Computed values

Calculations on Ir2Ni (C2/m) with DFT (r2SCAN) yield an average nearest-neighbor distance at the 12-coordinate Ir site of 2.658 angstrom.